rev-vdW-DF2 run on ordered In0.25Ga1.75Se5 (Cm) finished: volume of the unit cell (56 atoms) = 1415 Å³
r2SCAN+D3(BJ) run on GeSSe (P3m1) finished: volume of the conventional unit cell = 63.66 Å³, number of atoms in the cell = 3
r2SCAN+rVV10 run on PbCd2Te4 (I-42m) finished: cell volume V (Z = 2) = 494.3 Å³
SevenNet-l3i5 (machine-learned potential) run on Zn6WO8 (Fm-3m) finished: volume of the conventional unit cell = 665.2 Å³, number of atoms in the cell = 60